DFT results

## cadmium telluride, diffusion of interstitial helium, charge state 0
RPA+ on HSE06's orbitals results
remark: this method missed its lab check
migration energy for three-dimensional diffusion: 0.41 eV

## aluminum nitride, diffusion of interstitial sulfur, charge state 0
DFT (r2SCAN) results
migration barrier in all three dimensions: 1.33 eV

## MgO (space group Fm-3m), He migration by the interstitial mechanism, rock-salt, charge 0
DFT (r2SCAN) results
migration barrier in all three dimensions: 0.79 eV

## AlAs, Zr migration by the interstitial mechanism, zinc-blende, charge +1, unpaired electrons: 3
hybrid DFT (HSE06) results
remark: If the spin changes on the way, to 1 unpaired electrons, the barrier in r2SCAN could be as low as 1.82 eV
migration energy for three-dimensional diffusion: 2.34 eV

## cubic yttrium oxide (space group Ia-3), diffusion of interstitial titanium, bixbyite, charge state +2, unpaired electrons: 2
hybrid DFT (HSE06) results
migration barrier in all three dimensions: 2.07 eV

## ordered Si0.5Ge0.5, diffusion of interstitial potassium, ordered zinc-blende, charge state +1
hybrid DFT (HSE06) results
migration energy for three-dimensional diffusion: 1.52 eV